Calculated properties

r²SCAN run on TiCoIrAl in Pmmm finished: unit cell volume (Z = 1) = 53.85 Å³, volume per atom = 13.46 Å³
r²SCAN run on strontium lanthanum silver sulfide (SrLaAgS3) in Pnma finished: unit cell volume (24 atoms) = 575.3 Å³
PBEsol run on InGaPAs in Cm finished: unit cell volume = 573.7 Å³, number of atoms in the cell = 24, volume per atom = 23.90 Å³
PBE run on lead hafnium titanium oxide (Pb3HfTi2O9) in P4mm finished: unit cell volume (15 atoms) = 211.2 Å³
r²SCAN run on In3Al2P5 in I-4m2 finished: unit cell volume = 470.0 Å³, number of atoms in the cell = 20
PBEsol run on Bi2Se2Te in Immm finished: unit cell volume = 333.1 Å³, number of formula units Z = 2
MS2 run on cubic Laves phase CePt2 finished: unit cell volume (24 atoms) = 453.6 Å³, volume per atom = 18.90 Å³
PBEsol run on MgScIrNi intermetallic in F-43m finished: unit cell volume (Z = 4) = 239.6 Å³, volume per atom = 14.98 Å³
PET-OMat-S (machine-learned potential) run on lanthanum cobalt platinum germanide (La2CoPtGe4) in Amm2 finished: unit cell volume = 327.4 Å³, number of atoms in the cell = 16, volume per atom = 20.47 Å³
r²SCAN run on FeZnGe in Pmmm finished: unit cell volume (3 atoms) = 46.50 Å³, volume per atom = 15.50 Å³
rigid-ion Morse (force field) run on calcium zinc oxide (CaZnO2) in R3m finished: unit cell volume (hexagonal axes) = 178.8 Å³, number of atoms in the cell = 12
rev-vdW-DF2 run on orthorhombic GeSe finished: unit cell volume = 191.2 Å³, number of atoms in the cell = 8
PBE run on zincblende CdS in F-43m finished: unit cell volume = 208.2 Å³, number of atoms in the cell = 8, volume per atom = 26.02 Å³
rev-vdW-DF2 run on cobalt telluride (Co2Te) in Cmcm finished: unit cell volume (12 atoms) = 207.9 Å³
MACE-MPA-0 (machine-learned potential) run on SnGeS2 in Cm finished: unit cell volume (8 atoms) = 185.9 Å³, volume per atom = 23.24 Å³
WC run on TlGeSbI6 in P312 finished: unit cell volume = 372.3 Å³, number of atoms in the cell = 9, volume per atom = 41.36 Å³
PBEsol run on zinc cadmium sulfide (Zn3Cd5S8) in Cm finished: unit cell volume = 722.3 Å³, number of atoms in the cell = 32
r²SCAN run on indium aluminum phosphide (In3AlP4) in R-3m finished: unit cell volume (hexagonal axes, 24 atoms) = 469.4 Å³
PET-MAD-S 1.6 (machine-learned potential) run on Ca4Zn4S5Se3 in P3m1 finished: unit cell volume = 419.0 Å³, number of formula units Z = 1
PBE run on gallium aluminum phosphide (GaAlP2) in Cm finished: unit cell volume = 501.2 Å³, number of formula units Z = 6
r²SCAN run on Zr4AsSe5 in C2/m finished: unit cell volume (Z = 2) = 476.0 Å³
r²SCAN+rVV10 run on strontium gold antimonide (SrAu2Sb2) in P4/nmm finished: unit cell volume (Z = 2) = 254.8 Å³
r²SCAN+rVV10 run on SiCH2Br2 in Cc finished: unit cell volume (Z = 4) = 462.0 Å³
r²SCAN run on indium telluride (In3Te2) in R-3m finished: unit cell volume (hexagonal axes, Z = 3) = 464.2 Å³, volume per atom = 30.95 Å³
MS1 run on PdIn intermetallic in Pm-3m finished: unit cell volume (2 atoms) = 34.58 Å³
r²SCAN+SOC run on Pb4SnS3Se2 in I4/mmm finished: unit cell volume = 542.7 Å³, number of atoms in the cell = 20, volume per atom = 27.14 Å³
revPBE run on CaMg2 in P63/mmc finished: unit cell volume = 347.9 Å³, number of atoms in the cell = 12
r²SCAN+rVV10 run on Sc8FeCu2 intermetallic in C2/m finished: unit cell volume = 434.5 Å³, number of atoms in the cell = 22, volume per atom = 19.75 Å³
SevenNet-l3i5 (machine-learned potential) run on MnNi6In in P4/mmm finished: unit cell volume = 95.29 Å³, number of formula units Z = 1
PBEsol run on bismuth titanium aluminum oxide (Bi3TiAl2O9) in P4/mmm finished: unit cell volume (15 atoms) = 167.4 Å³, volume per atom = 11.16 Å³
PBEsol run on Ge2SnN4 in Pm finished: unit cell volume (14 atoms) = 191.2 Å³
PBEsol run on RhCo4 intermetallic in R-3m finished: unit cell volume (hexagonal axes) = 169.0 Å³, number of formula units Z = 3, volume per atom = 11.26 Å³